Computed values

crystal, space group, theory, result
monoclinic CaCuMnTe₃, "P2₁/m, no. 11", r²SCAN+rVV10, modulus of the copper nuclear quadrupole coupling e²Qq/h 8.63 MHz; Cu NQR frequency ν_NQR (highest line) 4.51 MHz; Mn-site V_zz 1.00 ×10²¹ V/m²; (V_xx − V_yy)/V_zz at the Mn site 0.13; modulus of the manganese nuclear quadrupole coupling e²Qq/h 7.99 MHz; Mn NQR frequency ν_NQR (highest line) 2.39 MHz
monoclinic Na₂CuPt₂O₆, "C2/m, no. 12", r²SCAN+U, mean Bader atomic volume of sodium 8.1 Å3; mean Bader atomic volume of copper 9.4 Å3; mean Bader atomic volume of platinum 13.2 Å3; mean Bader atomic volume of oxygen 13.2 Å3
triclinic CuC₁₀O₂N₂H₈S₂, "P-1, no. 2", r²SCAN+rVV10, magnetization M 0.04 μB per atom
C9H15NO, P21, r²SCAN+rVV10, E_above_hull 75 meV atom⁻¹; cohesion energy 4.54 eV per atom; ρ_calc 1.24 g/cc